Calculated properties

When Li2BaGe (Pmmn) is calculated with DFT (r2SCAN), the total magnetic moment is 0.00 μB/formula unit. We ran DFT (r2SCAN) on P4O6 (phosphorus(III) oxide) (I-43m) and found that its total magnetic moment is 0.00 μB/formula unit. When Na7Au3O2 (I4/mmm) is calculated with r2SCAN+rVV10, the total magnetic moment is 0.00 μB/formula unit. We ran DFT (r2SCAN) on Y2Cu2Zn (Immm) and found that its total magnetic moment is 0.37 μB/formula unit. We ran r2SCAN+rVV10 on MgAl2SnN4 (Pc) and found that its total magnetic moment is 0.00 μB/formula unit. When P4S6 (tetraphosphorus hexasulfide) (P2_1/c) is calculated with r2SCAN+rVV10, the total magnetic moment is 0.00 μB/formula unit. We ran DFT (r2SCAN) on matlockite-type barium bromide fluoride and found that its total magnetic moment is 0.00 μB/formula unit. We ran DFT (r2SCAN) on ThOS (P4/nmm) and found that its total magnetic moment is 0.00 μB/formula unit. When CeCu2Ge2 (I4/mmm) is calculated with DFT-PBEsol, the total magnetic moment is 0.41 μB/formula unit. We ran DFT (r2SCAN) on CuBr (copper monobromide) (P4/nmm) and found that its total magnetic moment is 0.00 μB/formula unit. We ran DFT-PBEsol on Mn3Cr5Fe3Si5 (R3m) (remark: doubtful) and found that its total magnetic moment is 0.22 μB/formula unit. We ran DFT (r2SCAN) on AlTh2GeTe2 (Immm) and found that its total magnetic moment is 0.00 μB/formula unit. When TiWCr2 (Fm-3m) is calculated with DFT (r2SCAN), the total magnetic moment is 1.75 μB/formula unit. When Nb2NiSeS4 (Cmcm) is calculated with r2SCAN+rVV10, the total magnetic moment is 0.00 μB/formula unit. When Mn4NiP (Pccm) is calculated with DFT-PBE, the total magnetic moment is 0.00 μB/formula unit. When Cs2AgAuO2 (Fmmm) is calculated with DFT (r2SCAN), the total magnetic moment is 0.00 μB/formula unit. We ran DFT-PBE on CeNi2Al3 (P6/mmm) and found that its total magnetic moment is 0.00 μB/formula unit. When ThSnGe (Cmcm) is calculated with DFT (r2SCAN), the total magnetic moment is 0.00 μB/formula unit. When Sc3Se4 (Cmmm) is calculated with r2SCAN+rVV10, the total magnetic moment is 0.00 μB/formula unit. We ran r2SCAN+U on RbKMnV2O7 (P42/mnm) and found that its total magnetic moment is 0.00 μB/formula unit. When V2Sn3SSe9 (P3m1) is calculated with DFT-PBEsol (remark: another spin order may be lower), the total magnetic moment is 2.21 μB/formula unit. We ran DFT (r2SCAN) on Sc4CoNi2 (I4/mmm) and found that its total magnetic moment is 1.7 μB/formula unit. We ran DFT (r2SCAN) on Fe5Pd (Cmmm) and found that its total magnetic moment is 14.59 μB/formula unit. When Co4Ga3Sn (R-3m) is calculated with AM05 (remark: other calculations of this phase find no net moment), the total magnetic moment is 1.69 μB/formula unit.